DFT results

According to self-consistent phonons (a learned potential corrected by r2SCAN+U, on DFT's structure as the potential relaxed it when warm), orthorhombic VMnCuO4 in #63 (temperature: 300) has a phonon entropy Sph(300 K) within SCPH (MLFF corrected to r2SCAN+U) of 158.9 J/(mol K), a SCPH dynamic stabilisation temperature (r2SCAN+U-corrected ML potential) of 0.0 K and a SCPH anharmonicity parameter σ at T = 300 K with an r2SCAN+U-corrected interatomic potential and no zero-point fluctuations of 0.26.